NiAs-type IrSn, 119Sn Mössbauer effect
functional: r2SCAN
isomer shift against CaSnO3 or SnO2 (Sn): 1.58 mm/s
quadrupole splitting (Sn): -0.49 mm/s
field gradient Vzz (Sn): 5.92 ×10²¹ V/m²
field gradient's asymmetry (Sn): 0.00

indium gallium aluminum nitride InGa$_{12}$AlN$_{14}$ in R3
functional: r2SCAN
density: 6.02 g/cm³
energy above competing phases: 23 meV/atom
cohesive energy: 4.49 eV/atom

KPt4Ge4 in I422
functional: r2SCAN
field gradient Vzz (K): 2.57 ×10²¹ V/m²
field gradient's asymmetry (K): 0.00
quadrupole coupling size (K): 3.74 MHz
highest NQR line (K): 1.87 MHz
field gradient Vzz (Ge): 6.05 ×10²¹ V/m²
field gradient's asymmetry (Ge): 0.48

cadmium magnesium sulfide CdMgS$_{2}$ in I$\bar{4}$2d, lattice fixed to that of PbMgS$_{2}$
functional: HSE06
electron effective mass: 0.22 electron masses

K3CrO4 in Fmm2
functional: r²SCAN+U
hole mass (along b): 9.2 m_e
hole mass (along a): 13 m_e
hole mass (along c): 20 m_e

Zn$_{2}$SeTe in P$\bar{4}$m2
functional: PBEsol
lowest optical phonon at the zone centre (negative if imaginary): 56.75 cm⁻¹
mean lattice thermal conductivity at 300 K: 13.09 W/(m K)
lattice thermal conductivity across the c axis at 300 K: 13.15 W/(m K)
lattice thermal conductivity along the c axis at 300 K: 12.95 W/(m K)
mean lattice thermal conductivity at 300 K with a single isotope of each element: 13.56 W/(m K)

C$_{28}$H$_{28}$N$_{2}$O$_{4}$ in P$\bar{1}$
functional: HSE06
calculated band gap: 3.4 eV

GaAsHCl in P3m1
functional: r²SCAN+rVV10
volume: 21 Å³ per atom

manganese iodide MnI$_{2}$ in P$\bar{3}$m1
functional: r²SCAN+U+rVV10
formation energy: -0.8 eV per atom
observed: formation enthalpy -59.3 kcal/mol (298 K)

tetragonal HfO$_{2}$
functional: r2SCAN
electronic permittivity by r2SCAN: 4.73
observed: HfO2 (phase not stated): electronic permittivity 4 (refractive index squared)

Ag2PdGaF6 in P-1
functional: r2SCAN
electron effective mass: 0.76 electron masses

Sn$_{5}$Ge$_{3}$Si$_{2}$ in R3m
functional: r2SCAN
volume: 28 Å³ per atom

sodium uranium oxide Na$_{2}$UO$_{4}$ in P2/m
functional: HSE06
calculated band gap: 3.2 eV

AgInGeTe$_{4}$ in I$\bar{4}$, $\mathrm{Sr_{Ag}}$, at the defect's most favorable μ limit
functional: r²SCAN+rVV10 with HSE06 band edges
remark: further charges may be stable
formation energy with Fermi level in mid gap: 1.75 eV

rubidium barium bismuth oxide RbBa$_{2}$BiO$_{5}$ in Immm, 300 K
functional: r2SCAN
lattice thermal conductivity within one 100 nm grain (a): 2.0 W/(m K)
lattice thermal conductivity within one 100 nm grain (b): 1.3 W/(m K)
lattice thermal conductivity within one 100 nm grain (c): 1.2 W/(m K)

potassium plutonium bromide K$_{2}$Pu$_{2}$Br$_{7}$ in Cmmm
functional: HSE06
calculated gap of one spin: 4.88 eV

Ba$_{2}$N$_{2}$F in C2/c, 300 K
functional: r2SCAN
remark: metallic, and in good metals electrons carry most of the heat; the lattice part leaves out scattering by electrons, so may be too high
lattice thermal conductivity within one 100 nm grain (a): 0.82 W/(m K)
lattice thermal conductivity within one 100 nm grain (b): 1.7 W/(m K)
lattice thermal conductivity within one 100 nm grain (c): 1.9 W/(m K)

terbium sulfide TbS$_{2}$ in P2$_{1}$/c, conduction-band electrons
functional: r²SCAN+SOC
remark: The undoped crystal's own electrons and holes change the coefficient by 10 μV/K or more up to 10¹⁸ per cm³ at 600 K and up to 10¹⁹ at 900 K, and the second set's often at heavier doping and lower temperature too. Those values hang on the gap, and on giving electrons and holes the same relaxation time. r2SCAN usually makes a gap too narrow. In the DFT code and without spin-orbit coupling, HSE06 gives these bands a gap of 1.06 eV
highest power factor over relaxation time (300 K): 2.7 ×10¹⁰ W/(m K² s)
highest power factor over relaxation time (600 K): 7.3 ×10¹⁰ W/(m K² s)
highest power factor over relaxation time (900 K): 13 ×10¹⁰ W/(m K² s)

Li8TaNb7O24 in R3
functional: r2SCAN
shear modulus: 70.3 GPa
Young's modulus: 176 GPa
Poisson ratio: 0.25
density: 4.99 g/cm³
hydrostatic bulk modulus: 118 GPa
universal anisotropy index: 0.13

scandium telluride ScTe in P6$_{3}$/mmc, (11$\bar{2}$0) facet, t$_{film}$ = 8.1 Å
functional: HISS
calculated band gap: 0.0 eV

magnesium zinc tungsten oxide Mg$_{2}$ZnWO$_{6}$ in R3
functional: r2SCAN
mean Bader basin volume (Mg): 4.7 Å³
mean Bader basin volume (Zn): 9.9 Å³
mean Bader basin volume (W): 8.6 Å³
mean Bader basin volume (O): 13.1 Å³

thallium palladium mercury bromide Tl$_{2}$PdHgBr$_{6}$ in C2/m, lattice fixed to that of Tl$_{2}$PdHgCl$_{6}$
functional: PBEsol
lowest optical phonon at the zone centre (negative if imaginary): 30.03 cm⁻¹

intermetallic Nb$_{2}$MoSn in P4$_{2}$/mmc
functional: r2SCAN
states at Fermi level with spin-orbit coupling: 0.46 per eV per atom

intermetallic Sc$_{3}$Rh$_{2}$In in P4/mmm
functional: r2SCAN
reflectance (450 nm): 39 %
reflectance (550 nm): 45 %
reflectance (633 nm): 48 %
reflectance (650 nm): 49 %

vacancy-ordered double perovskite Rb$_{2}$PdBr$_{6}$
functional: HSE06
calculated band gap: 1.3 eV

manganese iridium germanide Mn$_{2}$IrGe in P4/mmm
functional: r2SCAN
formation energy: -0.3 eV per atom

TiCuZnGa in Pmmm
functional: r2SCAN
plasma frequency: 3.45 eV
rms Fermi velocity: 3.33 ×10⁵ m/s
resistivity times mean free path: 16.4 ×10⁻¹⁶ Ω m²
lowest plasma frequency: 3.25 eV
highest plasma frequency: 3.61 eV
resistivity times mean free path along best axis: 13.6 ×10⁻¹⁶ Ω m²

Sr$_{2}$Bi$_{2}$O$_{2}$Se$_{3}$ in C2/m, $\mathrm{O_{Se}}$, 4i Wyckoff site with reduced coordinates (0.37, 0, 0.29)
functional: r²SCAN with HSE06 band edges
remark: further charges may be stable
transition level below conduction band (+2/0): 1.67 eV
transition level above valence band (0/-2): 1.29 eV
transition level below conduction band (0/-2): 0.40 eV

magnesium iron vanadium oxide MgFeVO$_{4}$ in P4$_{1}$
functional: r²SCAN+U
effective density of valence states at 300 K: 1.9e+20 per cm³
distance to the next valence band of its spin: 0.00 eV
distance to the valence top of the other spin: 1.39 eV

ZnAl$_{2}$GeN$_{4}$ in I$\bar{4}$2m
functional: the Bethe-Salpeter equation for an X-ray absorption spectrum (on r²SCAN's bands)
cross-section at the first peak of the N K edge by the Bethe-Salpeter equation: 2.84 Mb

Hg2ZnTe3 in Cc, Zn vacancy
functional: HSE06
remark: further charges may be stable
transition level above valence band (+2/-2): 0.10 eV
transition level below conduction band (+2/-2): 0.56 eV

intermetallic CoIr in C2/m
functional: r2SCAN
states at Fermi level with spin-orbit coupling: 0.92 per eV per atom
cohesive energy with spin-orbit coupling: 5.50 eV/atom